First-principles data

1. As2Ca3O8 in P21/c: r2SCAN+rVV10 bulk modulus B0 66 GPa
2. wurtzite CuH: PBE0 bulk modulus B0 104 GPa [lab value: bulk modulus 72.5 GPa (298 K, DAC XRD compression)]
3. CsLaTe2 in R3m: MACE-MPA-0+D3(BJ) (machine-learned potential) bulk modulus B0 27 GPa
4. KCe2FeO6 in R-3: CHGNet 0.3.0+D3(BJ) (machine-learned potential) bulk modulus B0 63 GPa
5. As2BaHfO8 in C2/m: GGA-PBEsol bulk modulus B0 51 GPa
6. intermetallic GdV2Al20 in Fd-3m: r²SCAN bulk modulus B0 101 GPa
7. AsCaP in C2: r²SCAN bulk modulus B0 45 GPa
8. AgSbTe in C2/m: r2SCAN+rVV10 bulk modulus B0 36 GPa
9. Ba3PtV4(PO4)8 in P1: r2SCAN+U bulk modulus B0 65 GPa
10. lanthanum silver aluminum germanide LaAgAl4Ge2 in R-3m: PET-OMat-S (machine-learned potential) bulk modulus B0 72 GPa
11. C10H6I2 in Cc: r2SCAN+rVV10 bulk modulus B0 11 GPa
12. Cu5Ge2 in Cmcm: r²SCAN bulk modulus B0 127 GPa
13. intermetallic MgNi2Bi4 in Cmcm: r2SCAN+rVV10 bulk modulus B0 42 GPa
14. Nb6PdPt in Pm-3: PET-OMAD-S (machine-learned potential) bulk modulus B0 188 GPa
15. ZnAl3AsSe4 in P1: PET-MAD-S 1.6+D3(BJ) (machine-learned potential) bulk modulus B0 47 GPa
16. intermetallic Rh4Cu in I4/m: r²SCAN bulk modulus B0 256 GPa
17. Hf4AsP3 in R-3m: r²SCAN bulk modulus B0 145 GPa
18. intermetallic NaBaHg6 in P-6m2: r²SCAN bulk modulus B0 28 GPa
19. nickel rhodium oxide Ni2Rh3O8 in C2/m: r2SCAN+U bulk modulus B0 143 GPa
20. intermetallic Sr2Rh3Zn in R-3m: r²SCAN bulk modulus B0 100 GPa
21. cobalt silicide Co3Si in Fm-3m: r²SCAN bulk modulus B0 226 GPa
22. iron nickel phosphide FeNiP6 in C2/m: r²SCAN bulk modulus B0 150 GPa
23. YAgTe2 in P-421m: r2SCAN+rVV10 bulk modulus B0 47 GPa
24. intermetallic SrGaSn in P3m1: r²SCAN bulk modulus B0 43 GPa
25. AlBiCl4Se in I-4: r2SCAN+rVV10 bulk modulus B0 18 GPa
26. K2Li2SeTe in P4mm: HISS bulk modulus B0 24 GPa
27. tantalum niobium oxide TaNbO5 in Cc: r²SCAN bulk modulus B0 131 GPa
28. MgTiB4 in Immm: r²SCAN bulk modulus B0 203 GPa
29. lutetium germanide Lu3Ge4 in Cmcm: r²SCAN bulk modulus B0 86 GPa
30. Ga2AlN2P in P3m1: PET-MAD-S 1.6 (machine-learned potential) bulk modulus B0 144 GPa
31. sodium thallium selenide NaTl3Se4 in P4/mcc: r²SCAN bulk modulus B0 26 GPa
32. scandium rubidium copper oxide Sc3RbCu2O6 in C2/m: SevenNet-l3i5 (machine-learned potential) bulk modulus B0 103 GPa